According to GAM, a neutral missing vanadium atom (Va_V) (site 2 of 4) in TiTa3V8 (P3m1) (relative to the pure elements, supercell of 36 atoms) (remark: doubtful: it includes the strain energy of another functional's geometry) has a formation energy of 2.6 eV.

At the rVV10 level, a neutral missing Li atom (v_Li) in RbLiWO4 (I-4) (relative to the pure elements, supercell of 28 atoms) (remark: doubtful: it includes the strain energy of another functional's geometry) shows a formation energy of 5.7 eV.

According to rVV10, a neutral S vacancy (site 6 of 9) in TaW4S9Te (R3m) (45-atom cell, from the pure elements) has a formation energy of 3.0 eV.

At the r2SCAN+D3(BJ)-ATM+SOC level, a neutral native Mo interstitial (Mo_i) in WTiMo2S8 (Pmm2) (relative to the pure elements, supercell of 24 atoms) (remark: doubtful: it includes the strain energy of another functional's geometry) shows a formation energy of 0.0 eV.

At the PET-OMAD-S (machine-learned potential) level, neutral antisite Pt on the Se sublattice (Pt_Se) (site 1 of 4) in SnPt3Se8 (P-3m1) (relative to the pure elements, supercell of 36 atoms) (remark: doubtful: it includes the strain energy of another functional's geometry) shows a formation energy of 1.6 eV.

At the r2SCAN+rVV10 level, a neutral C interstitial (C_i) in PtZn7 (Fm-3m) (Zn-rich environment, 32 atoms per supercell) shows a formation energy of 3.0 eV.

According to r2SCAN, a neutral missing Fe atom (v_Fe) in tetrataenite (FeNi) (Fe-rich regime) has a formation energy of 2.0 eV.

At the r2SCAN level, a neutral missing N atom (v_N) in NaCl-type manganese mononitride (N-rich regime) shows a formation energy of 0.8 eV.

At the r2SCAN+D3(BJ)-ATM+SOC level, a neutral native Bi interstitial (Bi_i) in CaBi (P4/mmm) (Bi-rich environment, 32 atoms per supercell) (remark: doubtful: it includes the strain energy of another functional's geometry) shows a formation energy of 1.5 eV.

At the PBEsol level, a neutral Ni vacancy (next to 5 Co, 1 Ir and 6 Ni) in IrCo3Ni4 (C2/m) (32-atom cell, from the pure elements) shows a formation energy of 1.8 eV.

At the rVV10 level, a neutral missing Se atom (Va_Se) (site 2 of 4) in MoVPt2Se8 (P2) (relative to the pure elements, supercell of 24 atoms) shows a formation energy of 1.0 eV.

At the r2SCAN level, a neutral missing vanadium atom (Va_V) (14-fold site) in Ti4V9 (R-3m) (Ti-rich environment, 52 atoms per supercell) shows a formation energy of 2.1 eV.

At the PET-OMat-S (machine-learned potential) level, a neutral missing Ta atom (v_Ta) (site 1 of 3) in Ta5Ru6Cu (Immm) (relative to the pure elements, supercell of 24 atoms) shows a formation energy of 2.0 eV.

According to r2SCAN, a neutral O vacancy in Ir2TaO6 (P42/mnm) (O-rich) has a formation energy of 4.0 eV.

At the HSE06 level, a neutral Ga-on-Ti antisite in Ti2Ni2Ga (P4/mbm) (30-atom cell, from the pure elements) (remark: doubtful: it includes the strain energy of another functional's geometry) shows a formation energy of 0.8 eV.

At the r2SCAN level, a neutral O vacancy in TlCu3Al4O12 (Im-3) (O-rich) shows a formation energy of 2.5 eV.